Simulation summary

Mn6Rh5Pd (Cmmm)
functional: DFT (r2SCAN)
conventional cell volume (Z = 2): 338.9 Å³
volume per atom: 14.12 Å³

SbInSeTe2 (R3m, No. 160)
functional: PET-OMAD-S+D3(BJ) (machine-learned potential)
conventional cell volume (hexagonal axes): 407.0 Å³
number of atoms in the cell: 15

Hf2CN (Pnnm, No. 58)
functional: GAM
conventional cell volume (8 atoms): 96.72 Å³

LaPtIn (P-62m)
functional: DFT (PBEsol)
conventional cell volume: 208.9 Å³
number of atoms in the cell: 9
volume per atom: 23.21 Å³

Mg2GaPN4 (Pmn21)
functional: r2SCANh
conventional cell volume: 174.4 Å³
number of formula units Z: 2
volume per atom: 10.90 Å³

cubic perovskite rubidium calcium trifluoride
functional: revTPSS
conventional cell volume: 90.20 Å³
number of formula units Z: 1

Ti3ZrGe2 (I4mm, No. 107)
functional: DFT (r2SCAN)
conventional cell volume: 206.4 Å³
number of formula units Z: 2

Sn4Ir5Hf (P4/mmm, No. 123)
functional: PET-OMat-S (machine-learned potential)
conventional cell volume: 176.6 Å³
number of atoms in the cell: 10

PbZrSi3Ge5 (P1, No. 1)
functional: DFT-LDA
conventional cell volume (10 atoms): 204.9 Å³
volume per atom: 20.49 Å³

HgPbSeTe (R3m, No. 160)
functional: MACE-MPA-0+D3(BJ) (machine-learned potential)
conventional cell volume (hexagonal axes, 12 atoms): 418.5 Å³

MoNb (Cmmm, No. 65)
functional: PET-OMat-S (machine-learned potential)
conventional cell volume (12 atoms): 203.9 Å³

TaKOCl4 (C2, No. 5)
functional: HSE06+D3
conventional cell volume (Z = 2): 322.8 Å³
volume per atom: 23.06 Å³

HgBiO2I (P2_1/m, No. 11)
functional: hybrid DFT (HSE06)
conventional cell volume: 254.9 Å³
number of atoms in the cell: 10
volume per atom: 25.49 Å³

RhNi5Pt4Co4 (Pm, No. 6)
functional: DFT (PBEsol)
conventional cell volume (Z = 1): 171.8 Å³
volume per atom: 12.27 Å³

In4AsN3 (P-43m, No. 215)
functional: RPBE
conventional cell volume (8 atoms): 159.7 Å³

Pd5In2Ge (Pbam)
functional: DFT (r2SCAN)
conventional cell volume (16 atoms): 258.8 Å³

NbTiC2 (R-3m, No. 166)
functional: DFT (r2SCAN)
conventional cell volume (hexagonal axes, Z = 3): 128.7 Å³
volume per atom: 10.72 Å³

Hf3W4Si5 (Cm, No. 8)
functional: DFT (PBE)
conventional cell volume (Z = 2): 402.4 Å³

Sn2PbGeSe8 (P2/m)
functional: rVV10
conventional cell volume (Z = 1): 309.5 Å³
volume per atom: 25.79 Å³

Mg2GeO4 (magnesium orthogermanate) (Imma, No. 74)
functional: r2SCAN+D3(BJ)
conventional cell volume (Z = 8): 567.5 Å³
volume per atom: 10.13 Å³

PdFe7 (Cmmm, No. 65)
functional: CHGNet 0.3.0 (machine-learned potential)
conventional cell volume (16 atoms): 196.5 Å³

CuCe2KS5 (I4/mcm, No. 140)
functional: DFT (r2SCAN)
conventional cell volume (Z = 4): 802.8 Å³

Mg2SnCN4 (I-4m2, No. 119)
functional: hybrid DFT (HSE06)
conventional cell volume (Z = 2): 220.3 Å³

Nb2AlScO8 (Cm, No. 8)
functional: MACE-MPA-0 (machine-learned potential)
conventional cell volume (Z = 2): 319.1 Å³
volume per atom: 13.30 Å³